Simulation summary

formula & space group & theory & E_hull [meV/atom] & atomisation energy per atom [eV per atom] & total DOS at the Fermi energy [per eV per atom] & unenhanced Sommerfeld coefficient γ [mJ/(mol K²)] & density ρ [g cm⁻³] & DFT+SOC formation energy [eV per atom] \\
\hline
RhPt₂B & No. 8 & r²SCAN & 87 & 5.94 & 0.61 & 5.76 & 16.03 & -0.177 \\